First-principles data

formula, space group, method, remark, result
AgCl, "R3m, #160", r2SCAN meta-GGA, -, "cell volume (hexagonal axes, Z = 12) 640.9 Å³; volume per atom 26.70 Å³"
TlCdInBr6, P312, DFT-LDA, doubtful: it relaxed to a cell whose proportions differ from the given one's by over 8%, cell volume 274.2 Å³; number of atoms in the cell 9
Ga8P5Bi2Sb, "R3m, #160", PET-OMAD-S (machine-learned potential), -, cell volume (hexagonal axes) 1133 Å³; number of formula units Z 3; volume per atom 23.61 Å³
CoZnTe2, "P-4m2, #115", MACE-MPA-0 (machine-learned potential), -, cell volume 108.1 Å³; number of atoms in the cell 4